Simulation summary

Q: What does DFT-HSE06 give for the aluminum–lanthanum complex (Al_Hf–La_Zr) in HZO (space group Pc, no. 7) (an ordered alloy) (remark: Al_Hf–La_Zr can rearrange into a lower defect; shallow levels aren't counted)?
A: The lowest stable charge is -2 e.